We ran r2SCAN+rVV10 on K<sub>2</sub>Na<sub>13</sub>Bi<sub>5</sub> intermetallic (Immm) and found that its cell volume V is 1126 Å³, its number of formula units Z is 2 and its volume per atom is 28.16 Å³. We ran PBE+D3(BJ) on silver aluminate (AgAlO<sub>2</sub>) (P6<sub>3</sub>/mmc) and found that its conventional cell volume (Z = 2) is 89.61 Å³. We ran r2SCAN+rVV10 on Cs₂TiI₅Br (I4mm) and found that its conventional cell volume is 723.2 Å³ and its number of formula units Z is 2. We ran PBE on LuSBr (Pmmn) and found that its conventional cell volume (Z = 2) is 197.0 Å³. When Cu<sub>2</sub>CdSnSeTe<sub>3</sub> (P1) is calculated with MACE-MPA-0 (machine-learned potential), the cell volume V is 476.1 Å³ and the number of atoms in the cell is 16. When Cd<sub>2</sub>SnMgO<sub>4</sub> (cadmium tin magnesium oxide) (Pmm2) is calculated with MACE-MPA-0+D3(BJ) (machine-learned potential), the conventional cell volume is 126.6 Å³ and the number of atoms in the cell is 8. We ran EAM (force field) on Ni5Cu7 (P3m1) and found that its volume of the conventional unit cell is 138.6 Å³, its number of atoms in the cell is 12 and its volume per atom is 11.55 Å³. We ran r2SCAN+U on Sr<sub>4</sub>FeNbO<sub>8</sub> (strontium iron niobium oxide) (Cmmm) and found that its cell volume V is 395.9 Å³ and its number of atoms in the cell is 28. We ran rev-vdW-DF2 on InSiTe<sub>3</sub> (P-31m) and found that its volume of the conventional unit cell is 312.6 Å³ and its number of formula units Z is 2. We ran HSE06+D3 on ZnInAsTe (Cc) and found that its unit cell volume is 439.0 Å³, its number of formula units Z is 4 and its volume per atom is 27.44 Å³. We ran r2SCAN+U on post-perovskite ferric oxide and found that its cell volume V (20 atoms) is 191.2 Å³. When LiPuAs<sub>2</sub> (lithium plutonium arsenide) (Pm) is calculated with r²SCAN, the unit-cell volume (Z = 4) is 326.4 Å³. We ran HSE06+D3 on C<sub>3</sub>H<sub>5</sub>AuClN (P2<sub>1</sub>/m) and found that its unit cell volume is 284.3 Å³ and its number of atoms in the cell is 22. When La₂RuScO₆ (I4/m) is calculated with r²SCAN, the conventional cell volume is 255.5 Å³ and the number of formula units Z is 2. We ran r²SCAN on Ni<sub>2</sub>PdO<sub>4</sub> (nickel palladium oxide) (Cmmm) (remark: not the ground state) and found that its unit-cell volume (Z = 2) is 149.5 Å³. We ran r²SCAN on BiMg<sub>2</sub>InO<sub>6</sub> (bismuth magnesium indium oxide) (R3) and found that its conventional cell volume (hexagonal axes) is 352.8 Å³, its number of formula units Z is 3 and its volume per atom is 11.76 Å³.